[DFT-r2SCAN] corundum-type In2O3: work of adhesion W_ad on Ag(111) (r2SCAN) = 1.07 J/m2, interface energy γ_int with the (111) face of silver from r²SCAN = 1.54 J/m2, wetting ratio with the silver (111) surface calculated using the r²SCAN meta-GGA = 0.59